Calculated properties

- Ca2PdGa7 (P-4m2): r2SCAN meta-GGA Pd quadrupolar coupling constant CQ (absolute value) 37.8 MHz, highest ν_NQR(Pd) 11.3 MHz
- monoclinic ZrO2 (P21/c), complex formed by a F interstitial and a substitutional N impurity at the O site (F_i–N_O): PBE0 (remark: N_O–F_i(+4) can rearrange into a lower defect; the host may rearrange around N_O–F_i(+4); N_O–F_i can rearrange into a lower defect; the host may rearrange around F_i(0); F_i can rearrange into a lower defect) binding energy (positive means attraction) for N_O^+4 + F_i^0 → (N_O-F_i)^+4 1.88 eV
- silver plutonium fluoride (AgPuF6) (R-3): r²SCAN+U ΔE_hull 97 meV atom⁻¹, theoretical density 5.25 g cm⁻³
- intermetallic Fe2PtPd4Ni5 (Pm), +2.25% (001) biaxial strain: LDA (VWN) near-Fermi-level density of states (DOS, window half-width ≈ 0.4 eV) 1.127 states/eV per atom, spin polarization ratio near the Fermi energy -45.81 %, maximum site-projected spin moment 3.008 Bohr magnetons
- lead zinc fluoride (Pb2ZnF6) (P42/ncm): r2SCAN meta-GGA principal EFG component Vzz at the Pb site -6.96 ×10²¹ V/m², η of the EFG at Pb 0.09, principal EFG component Vzz at the Zn site 2.23 ×10²¹ V/m², η of the EFG at Zn 0.56, Zn quadrupolar coupling constant CQ (absolute value) 6.57 MHz, highest ν_NQR(Zn) 1.87 MHz
- calcium tantalum nitride (Ca4TaN4) (P-1): r2SCAN meta-GGA (remark: without LO-TO splitting) top zone-centre optical mode 787 cm⁻¹
- Zr3Fe/GaN(000-1) Schottky contact: r²SCAN with HSE06 band edges (remark: this method failed its lab check) Schottky barrier to the conduction band -0.37 eV, Schottky barrier to the valence band 3.53 eV
- rubidium lead chromium oxide (Rb2PbCr2O8) (R-3m), (0001) face, Rb-terminated, with 3 O beneath, from the bulk band edges: HSE06 hybrid DFT VBM depth below vacuum 5.20 eV
- europium copper antimonide (EuCuSb) (P63/mmc), 121Sb Mössbauer spectroscopy: r2SCAN meta-GGA isomer shift at Sb nuclei (InSb standard) 2.08 mm/s, antimony nuclear quadrupole coupling e²Qq 3.39 mm/s, principal EFG component Vzz at the Sb site -7.74 ×10²¹ V/m², η of the EFG at Sb 0.00
- zinc molybdenum oxide (ZnMo2O4) (Fd-3m): r2SCAN meta-GGA average spin moment per Mo atom including induced moments 2.5 Bohr magnetons
- magnesium tantalum niobium nitride (Mg4TaNb3N8) (R-3m): r2SCAN meta-GGA atomic volume 10.4 Å^3/atom
- Zr5Ge3/Si(111) Schottky contact: r2SCAN meta-GGA interface energy E_int 0.30 J/m2
- scandium zirconium titanium silicide (ScZr4TiSi4) (P4/m): r2SCAN meta-GGA scandium site moment 0.21 Bohr magnetons, zirconium site moment 0.09 Bohr magnetons
- tantalum molybdenum gallium carbide (Ta3MoGa2C2) (P3m1): r2SCAN meta-GGA N(EF) 0.39 per eV per atom
- Na4 O8 P2 Pd1 (C2/m): r²SCAN + SOC valence-band spin-splitting energy 0.00 meV, valence-band spin-splitting strength αv 0.00 eV Å, conduction band spin-splitting energy 0.00 meV, spin-splitting coefficient αCB 0.00 eV Å
- sodium palladium selenide (Na2PdSe2) (Cmc21): r2SCAN meta-GGA maximum longitudinal piezoelectric stress coefficient 0.08 C/m², maximum longitudinal piezoelectric strain constant 5.6 pC/N, maximum shear piezoelectric charge constant 13.4 pC/N, hydrostatic piezoelectric strain coefficient (magnitude) 0.6 pC/N, highest longitudinal piezoelectric coefficient g 41.7 mV m/N, highest electromechanical coupling constant K² (thickness mode) 0.1 %
- lithium nickel oxide (LiNi2O4) (Imma): r²SCAN+U ΔE_hull 0.0 meV atom⁻¹, theoretical density 4.84 g cm⁻³
- cubic Laves phase ZrIr2: r2SCAN meta-GGA N(EF) 0.88 per eV per atom
- I-42d CuGaSe2(101) on P21/c LaVO4(011): r²SCAN+rVV10 work of separation per unit area 0.532 J/m2, smallest cross-interface atomic separation 1.92 Å, interfacial dipole 0.880 eV
- intermetallic WTi5Al2 (P-4m2): r²SCAN+D3(BJ) (remark: doubtful: it includes the strain energy of another functional's geometry) enthalpy of formation -0.21 eV atom⁻¹
- Pd(111) on top of Ti2N(101) (anti-rutile structure): r²SCAN+rVV10 interfacial spacing d 1.88 Å
- La2Te (I4/mmm): r²SCAN+rVV10 bare Drude plasma energy 3.52 eV, lowest bare plasma energy over all polarisations 2.14 eV, lowest-energy plasmon 11.91 eV, plasmonic figure of merit −ε′/ε″ at 633 nm 0.56, solar-weighted absorptance of an optically thick sample 42 %, T_lum (film thickness 10 nm) 43 %
- CaLa2InN (P4/mmm): LDA (VWN) calculated bandgap energy 0.00 eV
- As1 F6 In1 (R-3): r²SCAN shifted to the HSE06 gap E_onset (direct absorption, α = 1/μm) 4.95 eV, calculated absorption onset energy minus bandgap 0.17 eV, E_onset (direct absorption, α = 10/μm) 4.99 eV, α_dir(589 nm) 0.00 per μm, ideal solar cell efficiency η (thickness L = 0.5 μm, direct absorption) 0.0 %
- intermetallic Ta2NiAl (P4mm): r2SCAN meta-GGA average Bader volume per Ta atom 17.5 Å3, average Bader volume per Ni atom 16.4 Å3, average Bader volume per Al atom 8.9 Å3
- Hf2MoC3 (P-3m1): r2SCAN meta-GGA Hf 5d projected DOS at the Fermi level (states/eV per Hf atom) 0.084, Mo 4d projected DOS at the Fermi level (states/eV per Mo atom) 0.62, C 2p projected DOS at the Fermi level (states/eV per C atom) 0.14
- wolframite-type InVO4, substitutional Ti impurity at the In site (Ti_In), sublattice concentration 1/4: r²SCAN+D3(BJ) total spin moment ms of the cell 1 Bohr magnetons, maximum site-projected spin moment 0.675 Bohr magnetons
- ZrPdSi3 (P2/m): r2SCAN meta-GGA N(EF) 0.22 per eV per atom
- lead neptunium sulfide (Pb2Np3S8) (C2/m): r²SCAN+rVV10 DOS effective mass md* of the conduction band 11 m_0, effective density of states in the conduction band at 300 K 8.8e+20 cm^-3, energy offset of the next same-spin conduction band 0.00 eV, hole mass 2.8 m_0, density of states effective mass of holes 3.4 m_0, effective valence band density of states (300 K) 1.6e+20 cm^-3
- SrPd5(10-10) on top of Si3Ge(210) [diamond structure (310)]: r²SCAN+rVV10 (remark: this method failed a lab check: work of separation) work of separation per unit area 3.90 J/m2
- Ga1 N1 O1 Zn1 (Pca21): r2SCAN meta-GGA centroid of the Zn-projected phonon DOS 185 cm⁻¹, centroid of the Ga-projected phonon DOS 243 cm⁻¹, centroid of the O-projected phonon DOS 447 cm⁻¹, centroid of the N-projected phonon DOS 601 cm⁻¹
- intermetallic YAu2ZnAl (I-4m2): r2SCAN meta-GGA 4d-projected electron count per Y site in the occupied bands 2.1, band center ε_4d − EF of occupied Y states -2.61 eV, 5d-projected electron count per Au site in the occupied bands 9.6, band center ε_5d − EF of occupied Au states -5.37 eV, 3d-projected electron count per Zn site in the occupied bands 10, band center ε_3d − EF of occupied Zn states -7.64 eV